Computed values

r²SCAN run on Y3NbO7 (space group C2221) (remark: signs depend on the cell's orientation) finished: piezoelectric coefficient d14 = -1.0 pC/N, piezoelectric coefficient d25 = 0.7 pC/N, piezoelectric coefficient d36 = -9.1 pC/N